DFT results

Calculations on Ti₃MoCN₃ [R3m] with DFT (PBEsol) yield a V/N of 9.5 Å3/atom. With GW (G0W0 from PBEsol), we obtain for IrF₃ [R3̄c] a calculated band gap E_g of 2.46 eV. Calculations on Ba2LaBiO6 [Fm-3m] with WC yield a V/N of 17.1 Å3/atom. Calculations on TaVC₂ [R3̄m] with r2SCAN meta-GGA yield a N(E_F) of 0.35 per eV per atom. With r2SCAN+rVV10, we obtain for amorphous HfO₂–SiO₂–Al₂O₃ (78.8 mol% HfO₂, 17.6 mol% SiO₂, 3.6 mol% Al₂O₃) (remark: a learned potential made the glass) a dielectric constant (electronic part) of 3.86 and an ε_s of 16.0. Calculations on LaWBO₆ [P2₁] with r2SCAN meta-GGA yield a bulk modulus B of 113 GPa. With PET-MAD, on structures that it relaxed and DFT didn't, we obtain for the (112) surface of YCu6Si2 [P4/mmm] (remark: on (112), with the saddle 0.47 eV below the gas) a dissociative adsorption barrier of gas-phase H₂O (MLIP, on MLIP-relaxed structures) of 0.00 eV. Calculations on cubic Lu₂Ti₂O₇ (100)/tetragonal Ag₂BaGeS₄ (001) with r2SCAN+rVV10 with HSE06 band edges yield a valence-band offset (film minus the substrate) of -2.09 eV and a conduction-band offset (film minus the substrate) of 0.55 eV. With r2SCAN meta-GGA, we obtain for a neutral Sn vacancy in SnGeO₄ [I4₁md] (at the Sn-rich extreme) a net moment change of 0.0 Bohr magnetons. Calculations on a neutral Bi vacancy in anti-K2NiF4-type Ca₄Bi₂O (at the Bi-rich extreme) with r2SCAN+rVV10 yield a formation energy of the unrelaxed defect of 4.22 eV. Calculations on Rb₃In₂Sb₂ [Immm] with r2SCAN+rVV10 yield a total magnetic moment per atom of 0.00 μB/atom. Calculations on Li₃Y₂InF₁₂ [P2/c] with r2SCAN meta-GGA yield a V/N of 11.6 Å3/atom.